Computed values

compound & symmetry & case & functional & remark & result & measured \\
\hline
TiNbWN$_3$ & Cm, #8 & - & DFT (r2SCAN) & - & volume 10.2 Å³ per atom & - \\
junction between β-Al$_{0.75}$In$_{0.5}$Ga$_{0.75}$O$_3$ and β-Ga$_2$O$_3$ grown on β-Al$_{0.75}$In$_{0.5}$Ga$_{0.75}$O$_3$(001) & - & - & a dielectric-dependent hybrid with spin–orbit coupling & this method failed a lab check: barrier for holes & hole barrier from the first layer into the second 0.00516 eV & - \\
ScFe$_2$RuC & P4/mmm, #123 & - & DFT (r2SCAN) & - & volume 12.4 Å³ per atom & - \\
C$_{30}$H$_{22}$Co$_2$N$_4$O$_{10}$ & P$\bar{1}$, #2 & - & r²SCAN+rVV10 & - & magnetisation 0.12 T & - \\
clausthalite (PbSe) & - & - & PBE0 & - & elastic constant C33 129 GPa; elastic constant C44 19.1 GPa; elastic constant C66 19.1 GPa & C44 15.9 GPa (rock salt, 298 K) \\
PaPuO6 & I4/m & - & DFT (r2SCAN) & - & energy above hull 129 meV/atom; cohesive energy 6.23 eV/atom; density 6.59 g/cm³; formation energy with spin-orbit coupling -2.981 eV/atom & - \\
Sr4As & Pm-3m & - & r²SCAN+rVV10 & - & absorption of a small sphere in water (400 to 700 nm) 34 μm²/μm³; absorption of a small sphere in water (700 to 1350 nm) 14 μm²/μm³ & - \\
junction between Ba$_x$Sr$_{1-x}$HfO$_3$ (x = 0.5) and BiScO$_3$ grown on BaSnO$_3$(001) & - & - & a dielectric-dependent hybrid with spin–orbit coupling & - & hole barrier from the first layer into the second -1.001 eV; calculated first layer's gap 6.001 eV; calculated second layer's gap 3.422 eV & - \\
Sc3Ru2Pt & P4/mmm & (101) surface, 12.2 Å film & DFT-PBEsol & - & surface energy 2.27 J/m² & - \\
CaIn$_3$ & P6$_3$/mmc, #194 & - & DFT (r2SCAN) & - & resistivity times mean free path along worst axis 16.1 ×10⁻¹⁶ Ω m² & - \\
La3Au4Ga2 & C2/m & - & DFT (r2SCAN) & - & states at the Fermi level 0.72 per eV per atom & - \\
RbNa$_2$Tl$_3$Cl$_6$ & C2/m, #12 & - & r²SCAN+rVV10 & - & quadrupole coupling size (Na) 1.55 MHz; highest NQR line (Na) 0.794 MHz & - \\
Ag$_3$ReBr$_6$Cl$_2$ & C2/m, #12 & - & r²SCAN+rVV10 & - & plasma frequency 1.15 eV; rms Fermi velocity 1.84 ×10⁵ m/s; resistivity times mean free path 77.0 ×10⁻¹⁶ Ω m²; lowest plasma frequency 0.75 eV; highest plasma frequency 1.49 eV; resistivity times mean free path along best axis 51.3 ×10⁻¹⁶ Ω m² & - \\
Cu$_2$InO$_4$ & I4$_1$/a, #88 & - & DFT (r2SCAN) & - & calculated least direct gap slope with log volume 1.18 eV; log moment slope with log volume 0.27; hydrostatic bulk modulus 175 GPa & - \\
La2Rh2Au & Cmmm & neutral La vacancy, 25-atom cell & DFT (r2SCAN) & - & density of states within about 0.4 eV of the Fermi level 0.517 states/eV per atom & - \\
SrZn2Ge2 & I4/mmm & (112) surface & DFT (r2SCAN) & - & surface energy 0.69 J/m² & - \\
Pb$_2$SeBr$_2$ & R$\bar{3}$m, #166 & - & r²SCAN+rVV10 shifted to the HSE06 gap & - & refractive index at long wavelengths 2.73; electronic permittivity 7.44; refractive index at 589 nm 3.05; birefringence at long wavelengths 0.090; birefringence at 589 nm 0.104; onset of direct absorption at 1 per μm 2.57 eV & - \\
Ti$_4$BN$_2$ & Cmcm, #63 & - & DFT (r2SCAN) & - & resistivity rise at 300 K 0.46 % per K; resistivity at 77 K 2.6 μΩ cm; resistivity of 8nm wire along best of three axes at 300 K 43 μΩ cm; current weighted mean free path at 300 K 5.7 nm; Drude lifetime at 300 K 15 fs; electronic thermal conductivity by Wiedemann Franz at 300 K 19 W/(m K) & - \\
In$_2$GaP$_2$As & C2, #5 & - & DFT (r2SCAN) & - & mean electron effective mass 0.07 electron masses & - \\
LuNiAl & P$\bar{6}$2m, #189 & - & DFT (r2SCAN) & - & interband ε2 (3 eV) 14; interband ε2 (5 eV) 6.6 & - \\
C10H6N2S2 & C2/c & - & r²SCAN+rVV10 & - & energy above hull 256 meV/atom; cohesive energy 5.25 eV/atom; density 1.68 g/cm³ & - \\
BaAg$_2$InTe$_4$ & I$\bar{4}$2m, #121 & - & r²SCAN+rVV10 & - & states at the Fermi level per eV per atom of its element (Ag 4d) 0.26; states at the Fermi level per eV per atom of its element (Ba 5d) 0.13; states at the Fermi level per eV per atom of its element (In 5s) 0.009; states at the Fermi level per eV per atom of its element (In 5p) 0.070; states at the Fermi level per eV per atom of its element (Te 5s) 0.014; states at the Fermi level per eV per atom of its element (Te 5p) 0.61 & - \\
N2O3 & P212121 & - & r²SCAN+rVV10 & - & nearest neighbours (N–O) 1.12 Å & - \\
tetragonal YC$_2$ & - & -1% [110] uniaxial strain & DFT (LDA) & - & density of states within about 0.2 eV of the Fermi level 0.238 states/eV per atom; mean Fermi velocity 9.912 10⁵ m/s; energy relative to the unstrained cell 1.039 meV/atom; uniaxial stress, positive in tension -2.565 GPa & - \\
LaMg$_2$AuGa & I4mm, #107 & (112) surface, top layer Ga, then LaMg$_2$ & DFT (r2SCAN) & - & work function 3.88 eV & - \\
Pd$_3$Co$_7$ & C2/m, #12 & - & HSE03 & - & calculated band gap 0.00 eV & - \\
Mg$_2$Pd$_4$AuBi & R$\bar{3}$m, #166 & - & DFT (r2SCAN) & - & density of states within about 0.4 eV of the Fermi level 0.372 states/eV per atom & - \\
LaPdGe$_2$Si & I4mm, #107 & - & hybrid DFT (HSE06) & - & volume 19.4 Å³ per atom & - \\
Ti4MoNi & P4/mmm & neutral Ni vacancy, 24-atom cell, from the pure elements & MACE-MPA-0 (machine-learned potential) & - & formation energy 1.99 eV & - \\
KNaCu$_2$Se$_2$ & P$\bar{3}$m1, #164 & - & hybrid DFT (HSE06) & - & volume 22.5 Å³ per atom & - \\
Ni$_2$Si$_3$ & P6$_3$/mmc, #194 & - & DFT (r2SCAN) & - & bulk modulus 174 GPa & - \\
Sc$_2$AsSe & R$\bar{3}$m, #166 & - & DFT (r2SCAN) & - & bulk modulus 88 GPa & - \\